First-principles data

crystal & symmetry & system & theory & wire-grid polarizer extinction ratio at 248 nm [dB] & WGP transmittance at 248 nm [%] \\
\hline
Ni1 O6 V2 & P$\bar{1}$, #2 & - & Meep, on r2SCAN+U with the gap of HSE06 & 40.4 & 42 \\
Ba1 Hg1 Sn1 & P6$_3$/mmc, #194 & gap: HSE06, wavelength: 248, period: 100, width: 30, height: 150 & Meep, on PBEsol & 21.8 & 45 \\
Bi3 O11 Rh3 & Pn$\bar{3}$, #201 & gap: HSE06, wavelength: 248, period: 100, width: 30, height: 150 & Meep, on PBEsol & 43.7 & 40 \\
Mn1 O5 V2 & Cmcm, #63 & - & Meep, on r2SCAN with the gap of HSE06 & 11.7 & 66 \\